{"compound": "MgCd2ZnO4", "space_group": "R3m", "method": "vdW-DF3-opt1", "volume of the conventional unit cell (hexagonal axes, 24 atoms) [Å³]": 332.5}